First-principles data

Q: What does r²SCAN give for tetragonal InTiHf2 (space group P4/mmm, #123)?
A: The heat of formation is -0.17 eV atom⁻¹.